We ran DFT (r2SCAN) on Ba2Ni2As2N (C2/m, #12) and found that its 44 component of the elastic stiffness tensor in Voigt notation is 26.9 GPa, its 55 component of the elastic stiffness tensor in Voigt notation is 29.6 GPa, its 66 component of the elastic stiffness tensor in Voigt notation is 33.2 GPa, its 15 component of the elastic stiffness tensor in Voigt notation is -3.0 GPa, its 25 component of the elastic stiffness tensor in Voigt notation is 9.7 GPa and its 35 component of the elastic stiffness tensor in Voigt notation is -5.2 GPa.

We ran r2SCAN+U on Mn2HfSnO6 (R3, #146) and found that its 11 component of the elastic stiffness tensor in Voigt notation is 314 GPa, its 12 component of the elastic stiffness tensor in Voigt notation is 146 GPa, its 13 component of the elastic stiffness tensor in Voigt notation is 126 GPa, its 33 component of the elastic stiffness tensor in Voigt notation is 252 GPa, its 44 component of the elastic stiffness tensor in Voigt notation is 88.5 GPa and its 14 component of the elastic stiffness tensor in Voigt notation is -2.2 GPa.

When Ba2Sc2Bi2P (I4/mmm, #139) is calculated with r2SCAN+rVV10, the 11 component of the elastic stiffness tensor in Voigt notation is 116 GPa, the 12 component of the elastic stiffness tensor in Voigt notation is 23.7 GPa, the 13 component of the elastic stiffness tensor in Voigt notation is 10.9 GPa, the 33 component of the elastic stiffness tensor in Voigt notation is 82.4 GPa, the 44 component of the elastic stiffness tensor in Voigt notation is 13.8 GPa and the 66 component of the elastic stiffness tensor in Voigt notation is 35.9 GPa.

When Sr2In3Bi3 (Pmmm) is calculated with r2SCAN+rVV10, the 44 component of the elastic stiffness tensor in Voigt notation is 18.6 GPa, the 55 component of the elastic stiffness tensor in Voigt notation is 21.3 GPa and the 66 component of the elastic stiffness tensor in Voigt notation is 26.6 GPa.